rVV10 run on CuTe₂S [Cm] finished: density of states within about 0.2 eV of the Fermi level = 0.300 states/eV per atom, mean Fermi velocity = 6.461 10⁵ m/s
BEEF-vdW run on AgTaSe3 [Cmcm], on the lattice of AgTaS3 finished: density of states within about 0.2 eV of the Fermi level = 0.103 states/eV per atom